DFT results

DFT-LDA gives ZnAl3 (Cmmm) a calculated Eg of 0.00 eV.